First-principles data

When the (210) surface of Mg2InGa2 (P4/mbm) (ending in half a plane of In over Ga) is calculated with r2SCAN meta-GGA, the direction-averaged surface stress (tensile positive) is 0.9 N/m.
We ran r2SCAN meta-GGA on the (11-1) face of CrO4Sn (No. 14) (O termination above O and Cr2Sn2O4) and found that its direction-averaged surface stress (tensile positive) is 1.5 N/m.
When the (10-12) face of CaS3Sc2 (No. 164) (ScS termination above CaS) is calculated with r2SCAN meta-GGA, the direction-averaged surface stress (tensile positive) is 1.6 N/m.
We ran r2SCAN meta-GGA on the (100) face of MgRu2W (No. 225) (half a plane of Ru termination above MgW) and found that its direction-averaged surface stress (tensile positive) is 1.9 N/m.
We ran r2SCAN meta-GGA on the (100) face of HfNTi (No. 65) (Ti termination above Hf2N2) and found that its direction-averaged surface stress (tensile positive) is 1.2 N/m.
We ran r2SCAN meta-GGA on the (110) face of c-S2Ti (half a plane of S2Ti termination above S2Ti) and found that its direction-averaged surface stress (tensile positive) is -0.1 N/m.
We ran r2SCAN meta-GGA on the (10-10) face of Al5Mo (No. 182) (half a plane of Al termination above MoAl3) and found that its direction-averaged surface stress (tensile positive) is 0.6 N/m.
We ran r2SCAN+rVV10 on the (111) face of CrPSSe3 (No. 12) (Se termination above CrS) and found that its direction-averaged surface stress (tensile positive) is 0.3 N/m.
We ran r2SCAN meta-GGA on the (100) surface of Nb4CoP (P4/mcc) (ending in half a plane of P over Nb) and found that its direction-averaged surface stress (tensile positive) is 2.4 N/m.
We ran r2SCAN meta-GGA on the (010) surface of YNiAl2 (Cmcm) (ending in Y over 2 Al) and found that its direction-averaged surface stress (tensile positive) is 0.4 N/m.
We ran r2SCAN meta-GGA on the (100) face of Ga3Zr2 (No. 43) (ZrGa termination above Ga) and found that its direction-averaged surface stress (tensile positive) is 1.6 N/m.
When the (110) face of GaNi2Ta (No. 225) (GaNi2Ta termination above GaNi2Ta) is calculated with r2SCAN meta-GGA, the direction-averaged surface stress (tensile positive) is 3.3 N/m.
When the (10-10) face of AuNdSb (No. 194) (AuSb termination above 2 Nd) is calculated with r2SCAN meta-GGA, the direction-averaged surface stress (tensile positive) is 1.1 N/m.
We ran r2SCAN meta-GGA on the (001) face of Ge3Ni4Si (No. 11) (Ge termination above Ni and Ni) and found that its direction-averaged surface stress (tensile positive) is 0.5 N/m.
When the (001) face of CuNbO3 (No. 12) (half a plane of Cu termination above O) is calculated with r2SCAN meta-GGA, the direction-averaged surface stress (tensile positive) is 1.0 N/m.
We ran r2SCAN meta-GGA on the (10-11) face of C14 Laves phase Ru2Sm (half a plane of Ru termination above SmRu) and found that its direction-averaged surface stress (tensile positive) is 2.8 N/m.
We ran r2SCAN meta-GGA on the (111) face of MgTiZn2 (No. 123) (MgTiZn2 termination above MgTiZn2) and found that its direction-averaged surface stress (tensile positive) is 0.6 N/m.
When the (10-11) face of Ga2LaNi2Sc (No. 164) (half a plane of Sc termination above Ni) is calculated with r2SCAN meta-GGA, the direction-averaged surface stress (tensile positive) is 0.3 N/m.
We ran r2SCAN meta-GGA on the (103) face of Ge2LaRu2 (No. 139) (Ru termination above Ge) and found that its direction-averaged surface stress (tensile positive) is 0.6 N/m.
We ran r2SCAN meta-GGA on the (103) face of Au2InY3 (No. 123) (Y termination above YAu2In) and found that its direction-averaged surface stress (tensile positive) is 1.5 N/m.
When the (10-10) face of CNb2S MAX phase (S (out of Nb2S) termination above 2 Nb (out of Nb2S) and 2 C) is calculated with r2SCAN meta-GGA, the direction-averaged surface stress (tensile positive) is 2.3 N/m.
We ran r2SCAN+rVV10 on the (001) surface of In3SbTe2 (Immm) (ending in half a plane of InSb over In) and found that its direction-averaged surface stress (tensile positive) is 0.2 N/m.
When the (10-1) surface of CaLa5Y6 (C2/m) (ending in CaLa5Y6 over CaLa5Y6) is calculated with r2SCAN meta-GGA, the direction-averaged surface stress (tensile positive) is 0.5 N/m.
We ran r2SCAN meta-GGA on the (10-1) face of Hf2NiP (No. 11) (NiP termination above 2 Hf) and found that its direction-averaged surface stress (tensile positive) is 1.9 N/m.